Q: What does r2SCAN+rVV10 give for CsInCl₄ (I4₁/a, No. 88)?
A: The mean atoms-in-molecules (AIM) basin volume for Cs is 37.4 Å^3, the mean atoms-in-molecules (AIM) basin volume for In is 16.5 Å^3 and the mean atoms-in-molecules (AIM) basin volume for Cl is 35.5 Å^3.

Task: estimate the r2SCAN+rVV10 result for K₂AgRhCl₆ (P-3m1, No. 164).
Answer: mean atoms-in-molecules (AIM) basin volume for K 21.8 Å^3, mean atoms-in-molecules (AIM) basin volume for Ag 20.2 Å^3, mean atoms-in-molecules (AIM) basin volume for Rh 13.0 Å^3 and mean atoms-in-molecules (AIM) basin volume for Cl 28.7 Å^3